- HfPd12Al3 (P4/mmm, No. 123): DFT (r2SCAN) Hf 5d partial density of states at the Fermi level per eV per Hf atom 0.43, Pd 4d partial density of states at the Fermi level per eV per Pd atom 0.60, Al 3p partial density of states at the Fermi level per eV per Al atom 0.14
- CaAuZn (Imm2, No. 44): DFT (r2SCAN) Ca 3d partial density of states at the Fermi level per eV per Ca atom 0.47, Au 5d partial density of states at the Fermi level per eV per Au atom 0.050, Zn 3d partial density of states at the Fermi level per eV per Zn atom 0.005